Calculated properties

With r²SCAN+rVV10, we obtain for Bi1 Cu1 O2 in P2₁/m, #11 (at 300 K) a cubic forces at classical thermal displacements percent of harmonic of 19, a four phonon percent of heat carrying phonons scattering of 9 and a tunnelling percent of conductivity of 4.
Calculations on alpha-anhydrous magnesium chloride in R3̄m, #166 (at 300 K) with r²SCAN+rVV10 yield a cubic forces at classical thermal displacements percent of harmonic of 20, a four phonon percent of heat carrying phonons scattering of 8 and a tunnelling percent of conductivity of 1.
With r2SCAN meta-GGA, we obtain for Ba2TiSnO6 in Fm-3m (at 300 K) a cubic forces at classical thermal displacements percent of harmonic of 14, a four phonon percent of heat carrying phonons scattering of 5 and a tunnelling percent of conductivity of 6.
With r²SCAN+rVV10, we obtain for Ba1 In2 Te4 in P4/nbm, #125 (at 300 K) a cubic forces at classical thermal displacements percent of harmonic of 21, a four phonon percent of heat carrying phonons scattering of 9 and a tunnelling percent of conductivity of 5.
Calculations on S1 Te2 Y2 in Ibam, #72 (at 600 K) with r²SCAN+rVV10 yield a cubic forces at classical thermal displacements percent of harmonic of 25, a four phonon percent of heat carrying phonons scattering of 23 and a tunnelling percent of conductivity of 21.
Calculations on B1 Ba3 O3 P1 in P6₃/mmc, #194 (at 300 K) with r2SCAN meta-GGA yield a cubic forces at classical thermal displacements percent of harmonic of 15, a four phonon percent of heat carrying phonons scattering of 10 and a tunnelling percent of conductivity of 9.
Calculations on CaSiTeO6 in P312 (at 600 K) with r2SCAN meta-GGA yield a cubic forces at classical thermal displacements percent of harmonic of 16, a four phonon percent of heat carrying phonons scattering of 6 and a tunnelling percent of conductivity of 6.
Calculations on Al2 Ba1 Mg2 N4 in Cm, #8 (at 300 K) with r2SCAN meta-GGA yield a cubic forces at classical thermal displacements percent of harmonic of 14, a four phonon percent of heat carrying phonons scattering of 4 and a tunnelling percent of conductivity of 2.
With r²SCAN+U, we obtain for Mg1 Ni1 O8 W2 in P1, #1 (at 600 K) a cubic forces at classical thermal displacements percent of harmonic of 19, a four phonon percent of heat carrying phonons scattering of 10 and a tunnelling percent of conductivity of 18.
With r2SCAN meta-GGA, we obtain for Cu2 F6 Rh1 in Pnnm, #58 (at 300 K) a cubic forces at classical thermal displacements percent of harmonic of 22, a four phonon percent of heat carrying phonons scattering of 13 and a tunnelling percent of conductivity of 17.
Calculations on O1 Ti3 in P312, #149 (at 300 K) with r2SCAN meta-GGA yield a cubic forces at classical thermal displacements percent of harmonic of 14 and a four phonon percent of heat carrying phonons scattering of 2.
Calculations on Cu3 Nb1 Se3 Te1 in R3m, #160 (at 600 K) with r2SCAN meta-GGA yield a cubic forces at classical thermal displacements percent of harmonic of 28, a four phonon percent of heat carrying phonons scattering of 15 and a tunnelling percent of conductivity of 3.
Calculations on Hf1 Mo1 O6 Ta1 in P3̄1c, #163 (at 600 K) with r²SCAN+U yield a cubic forces at classical thermal displacements percent of harmonic of 20, a four phonon percent of heat carrying phonons scattering of 9 and a tunnelling percent of conductivity of 11.
Calculations on Bi2 Hf1 Mg1 O6 in P2₁/c, #14 (at 300 K) with r2SCAN meta-GGA yield a cubic forces at classical thermal displacements percent of harmonic of 15, a four phonon percent of heat carrying phonons scattering of 21 and a tunnelling percent of conductivity of 27.
Calculations on Ge1 In3 O6 in Cmc2₁, #36 (at 300 K) with r2SCAN meta-GGA yield a cubic forces at classical thermal displacements percent of harmonic of 20, a four phonon percent of heat carrying phonons scattering of 5 and a tunnelling percent of conductivity of 11.
Calculations on dysprosium(III) tungstate in C2/c, #15 (at 600 K) with r2SCAN meta-GGA yield a cubic forces at classical thermal displacements percent of harmonic of 19, a four phonon percent of heat carrying phonons scattering of 12 and a tunnelling percent of conductivity of 45.